DFT results

At the r2SCAN+U level, double perovskite Pr2CoTiO6 shows an elastic constant (C11) of 280 GPa, an elastic constant (C12) of 131 GPa, an elastic constant (C13) of 130 GPa, an elastic constant (C22) of 226 GPa, an elastic constant (C23) of 125 GPa and an elastic constant (C33) of 270 GPa.
At the r2SCAN+rVV10 shifted to the HSE06 gap level, Cs2USb2S6 [C2/m] shows a refractive index at 589 nm (perpendicular to the bc plane) of 2.48, a refractive index at 589 nm (along b) of 3.12 and a refractive index at 589 nm (along c) of 3.34.